When Rb3FeBr5 in Ibam is calculated with r2SCAN+U+rVV10, the field gradient Vzz (Fe) is 20.0 ×10²¹ V/m² and the field gradient's asymmetry (Fe) is 0.09.

When C8H24O4P2S in No. 137 is calculated with r2SCAN+rVV10, the field gradient Vzz (S) is -0.025 ×10²¹ V/m², the field gradient's asymmetry (S) is 0.00, the quadrupole coupling size (S) is 0.042 MHz and the highest NQR line (S) is 0.021 MHz.

We ran r²SCAN on B3 Cd1 O6 Rb1 in No. 15 and found that its field gradient Vzz (Rb) is 4.27 ×10²¹ V/m², its field gradient's asymmetry (Rb) is 0.29, its quadrupole coupling size (Rb) is 13.8 MHz, its highest NQR line (Rb) is 6.99 MHz, its field gradient Vzz (Cd) is 5.98 ×10²¹ V/m² and its field gradient's asymmetry (Cd) is 0.44.

We ran r2SCAN+rVV10 on Ba2AsN2 in C2/m and found that its field gradient Vzz (Ba) is 4.52 ×10²¹ V/m², its field gradient's asymmetry (Ba) is 0.47, its quadrupole coupling size (Ba) is 25.8 MHz, its highest NQR line (Ba) is 13.4 MHz, its field gradient Vzz (As) is 5.71 ×10²¹ V/m² and its field gradient's asymmetry (As) is 0.69.

When Ca1 Mn1 O48 P12 Ti8 in No. 148 is calculated with r2SCAN+U, the field gradient Vzz (Ca) is -4.89 ×10²¹ V/m², the field gradient's asymmetry (Ca) is 0.00, the quadrupole coupling size (Ca) is 4.82 MHz, the highest NQR line (Ca) is 1.03 MHz, the field gradient Vzz (Mn) is -4.76 ×10²¹ V/m² and the field gradient's asymmetry (Mn) is 0.00.

We ran r²SCAN on Ca2YIn in P4mm and found that its field gradient Vzz (Y) is -0.15 ×10²¹ V/m², its field gradient's asymmetry (Y) is 0.05, its field gradient Vzz (In) is -6.94 ×10²¹ V/m², its field gradient's asymmetry (In) is 0.00, its quadrupole coupling size (In) is 130 MHz and its highest NQR line (In) is 21.6 MHz.

We ran r2SCAN+U on Ba3 Mn1 O9 Ti2 in No. 186 and found that its field gradient Vzz (Mn) is -1.15 ×10²¹ V/m², its field gradient's asymmetry (Mn) is 0.01, its quadrupole coupling size (Mn) is 9.17 MHz and its highest NQR line (Mn) is 2.75 MHz.

When zirconium(III) chloride in No. 12 is calculated with r2SCAN+rVV10, the field gradient Vzz (Zr) is 6.58 ×10²¹ V/m², the field gradient's asymmetry (Zr) is 0.28, the quadrupole coupling size (Zr) is 28.0 MHz and the highest NQR line (Zr) is 8.27 MHz.

When Ca1 Rh2 Sn4 in No. 62 is calculated with r²SCAN, the field gradient Vzz (Ca) is 1.56 ×10²¹ V/m², the field gradient's asymmetry (Ca) is 0.46, the quadrupole coupling size (Ca) is 1.54 MHz and the highest NQR line (Ca) is 0.323 MHz.

We ran r2SCAN+rVV10 on At1 S4 V1 in No. 2 and found that its field gradient Vzz (V) is -0.95 ×10²¹ V/m², its field gradient's asymmetry (V) is 0.49, its quadrupole coupling size (V) is 1.20 MHz, its highest NQR line (V) is 0.251 MHz, its field gradient Vzz (At) is 201 ×10²¹ V/m² and its field gradient's asymmetry (At) is 0.14.

We ran r2SCAN+U on Fe1 O5 Pa1 Rb1 in No. 15 and found that its field gradient Vzz (Rb) is -7.79 ×10²¹ V/m², its field gradient's asymmetry (Rb) is 0.99, its quadrupole coupling size (Rb) is 25.1 MHz, its highest NQR line (Rb) is 14.5 MHz, its field gradient Vzz (Fe) is 3.56 ×10²¹ V/m² and its field gradient's asymmetry (Fe) is 0.11.

We ran r2SCAN+rVV10 on Ba1 Cu1 La1 Te3 in No. 62 and found that its field gradient Vzz (Ba) is -2.74 ×10²¹ V/m², its field gradient's asymmetry (Ba) is 0.45, its quadrupole coupling size (Ba) is 15.6 MHz, its highest NQR line (Ba) is 8.08 MHz, its field gradient Vzz (La) is 1.40 ×10²¹ V/m² and its field gradient's asymmetry (La) is 0.63.

We ran r2SCAN+rVV10 on Ag1 Bi1 Br6 Tl1 in No. 163 and found that its field gradient Vzz (Tl) is -0.08 ×10²¹ V/m², its field gradient's asymmetry (Tl) is 0.00, its field gradient Vzz (Ag) is 0.18 ×10²¹ V/m², its field gradient's asymmetry (Ag) is 0.00, its field gradient Vzz (Bi) is 2.54 ×10²¹ V/m² and its field gradient's asymmetry (Bi) is 0.00.

When Cr2 Ge1 S4 in No. 227 is calculated with r²SCAN, the field gradient Vzz (Cr) is -1.24 ×10²¹ V/m², the field gradient's asymmetry (Cr) is 0.00, the quadrupole coupling size (Cr) is 4.49 MHz, the highest NQR line (Cr) is 2.25 MHz, the field gradient Vzz (Ge) is 0.00 ×10²¹ V/m² and the field gradient Vzz (S) is 6.85 ×10²¹ V/m².

We ran r²SCAN on Cs2 O4 Sn1 Ti1 in No. 59 and found that its field gradient Vzz (Cs) is 11.8 ×10²¹ V/m², its field gradient's asymmetry (Cs) is 0.30, its quadrupole coupling size (Cs) is 0.977 MHz, its highest NQR line (Cs) is 0.207 MHz, its field gradient Vzz (Ti) is -3.96 ×10²¹ V/m² and its field gradient's asymmetry (Ti) is 0.30.

When As2 Ge1 La6 Se3 in No. 12 is calculated with r2SCAN+rVV10, the field gradient Vzz (Ge) is 0.81 ×10²¹ V/m², the field gradient's asymmetry (Ge) is 0.71, the quadrupole coupling size (Ge) is 3.83 MHz, the highest NQR line (Ge) is 0.612 MHz, the field gradient Vzz (As) is 1.33 ×10²¹ V/m² and the field gradient's asymmetry (As) is 0.34.

When Ag1 Cl6 Te1 Tl1 in No. 149 is calculated with r2SCAN+rVV10, the field gradient Vzz (Tl) is -0.79 ×10²¹ V/m², the field gradient's asymmetry (Tl) is 0.00, the field gradient Vzz (Ag) is 1.30 ×10²¹ V/m², the field gradient's asymmetry (Ag) is 0.00, the field gradient Vzz (Te) is 0.182 ×10²¹ V/m² and the field gradient's asymmetry (Te) is 0.00.

When In2 Ir1 Sn1 in No. 63 is calculated with r²SCAN, the field gradient Vzz (In) is -5.49 ×10²¹ V/m², the field gradient's asymmetry (In) is 0.33, the quadrupole coupling size (In) is 103 MHz, the highest NQR line (In) is 16.9 MHz, the field gradient Vzz (Sn) is 30.2 ×10²¹ V/m² and the field gradient's asymmetry (Sn) is 0.52.

We ran r²SCAN on GeAs in I4mm and found that its field gradient Vzz (Ge) is -3.46 ×10²¹ V/m², its field gradient's asymmetry (Ge) is 0.00, its quadrupole coupling size (Ge) is 16.4 MHz, its highest NQR line (Ge) is 2.73 MHz, its field gradient Vzz (As) is -4.83 ×10²¹ V/m² and its field gradient's asymmetry (As) is 0.00.

We ran r2SCAN+U on Ag2 Fe1 O4 in No. 70 and found that its field gradient Vzz (Ag) is 7.41 ×10²¹ V/m², its field gradient's asymmetry (Ag) is 0.17, its field gradient Vzz (Fe) is 7.62 ×10²¹ V/m², its field gradient's asymmetry (Fe) is 0.61, its field gradient Vzz (O) is -9.95 ×10²¹ V/m² and its field gradient's asymmetry (O) is 0.55.

We ran r²SCAN on Mg1 Pd4 Sn1 Zn2 in No. 123 and found that its field gradient Vzz (Mg) is 0.06 ×10²¹ V/m², its field gradient's asymmetry (Mg) is 0.00, its quadrupole coupling size (Mg) is 0.299 MHz, its highest NQR line (Mg) is 0.090 MHz, its field gradient Vzz (Pd) is 1.41 ×10²¹ V/m² and its field gradient's asymmetry (Pd) is 0.31.

When Co2 La1 Zn5 in No. 71 is calculated with r²SCAN, the field gradient Vzz (La) is 9.54 ×10²¹ V/m², the field gradient's asymmetry (La) is 0.52, the quadrupole coupling size (La) is 47.5 MHz, the highest NQR line (La) is 9.89 MHz, the field gradient Vzz (Co) is 2.43 ×10²¹ V/m² and the field gradient's asymmetry (Co) is 0.57.

We ran r2SCAN+rVV10 on Br1 Ga1 P1 in No. 166 and found that its field gradient Vzz (Br) is 47.7 ×10²¹ V/m², its field gradient's asymmetry (Br) is 0.00, its quadrupole coupling size (Br) is 356 MHz and its highest NQR line (Br) is 178 MHz.

When SrAgSb in P63/mmc is calculated with r2SCAN+rVV10, the field gradient Vzz (Sb) is -12.6 ×10²¹ V/m², the field gradient's asymmetry (Sb) is 0.00, the quadrupole coupling size (Sb) is 165 MHz and the highest NQR line (Sb) is 49.6 MHz.

We ran r²SCAN on La2 Si1 Zn1 in No. 44 and found that its field gradient Vzz (Zn) is -1.03 ×10²¹ V/m², its field gradient's asymmetry (Zn) is 0.37, its quadrupole coupling size (Zn) is 3.05 MHz, its highest NQR line (Zn) is 0.891 MHz, its field gradient Vzz (Si) is -2.23 ×10²¹ V/m² and its field gradient's asymmetry (Si) is 0.82.

We ran r²SCAN on Y2Ga12Al in P4/nbm and found that its field gradient Vzz (Y) is 2.16 ×10²¹ V/m², its field gradient's asymmetry (Y) is 0.71, its field gradient Vzz (Al) is -0.76 ×10²¹ V/m², its field gradient's asymmetry (Al) is 0.00, its quadrupole coupling size (Al) is 2.70 MHz and its highest NQR line (Al) is 0.809 MHz.

We ran r2SCAN+rVV10 on Br1 I3 Ti1 in No. 11 and found that its field gradient Vzz (Ti) is -0.71 ×10²¹ V/m², its field gradient's asymmetry (Ti) is 0.34, its quadrupole coupling size (Ti) is 4.22 MHz, its highest NQR line (Ti) is 0.893 MHz, its field gradient Vzz (Br) is 11.3 ×10²¹ V/m² and its field gradient's asymmetry (Br) is 0.04.

When Co1 Pd5 Ti6 in No. 12 is calculated with r²SCAN, the field gradient Vzz (Co) is -4.87 ×10²¹ V/m², the field gradient's asymmetry (Co) is 0.49, the quadrupole coupling size (Co) is 49.5 MHz and the highest NQR line (Co) is 10.3 MHz.

We ran r²SCAN on Hf3NbN in Pm-3m and found that its field gradient Vzz (Hf) is -25.0 ×10²¹ V/m², its field gradient's asymmetry (Hf) is 0.00, its quadrupole coupling size (Hf) is 2037 MHz, its highest NQR line (Hf) is 436 MHz, its field gradient Vzz (Nb) is 0.00 ×10²¹ V/m² and its field gradient Vzz (N) is 0.00 ×10²¹ V/m².

We ran r²SCAN on La2Au4InSi3 in P-4m2 and found that its field gradient Vzz (La) is 6.02 ×10²¹ V/m², its field gradient's asymmetry (La) is 0.56, its quadrupole coupling size (La) is 30.0 MHz, its highest NQR line (La) is 6.22 MHz, its field gradient Vzz (In) is -12.7 ×10²¹ V/m² and its field gradient's asymmetry (In) is 0.00.

When Gd1 Mo1 O6 Sr2 in No. 14 is calculated with r2SCAN+U, the field gradient Vzz (Sr) is -3.48 ×10²¹ V/m², the field gradient's asymmetry (Sr) is 0.53, the quadrupole coupling size (Sr) is 25.7 MHz, the highest NQR line (Sr) is 4.18 MHz, the field gradient Vzz (Gd) is 7.69 ×10²¹ V/m² and the field gradient's asymmetry (Gd) is 0.51.

When SrZn2GeSi in I4mm is calculated with r²SCAN, the field gradient Vzz (Sr) is 2.38 ×10²¹ V/m², the field gradient's asymmetry (Sr) is 0.00, the quadrupole coupling size (Sr) is 17.5 MHz, the highest NQR line (Sr) is 2.92 MHz, the field gradient Vzz (Zn) is -2.42 ×10²¹ V/m² and the field gradient's asymmetry (Zn) is 0.72.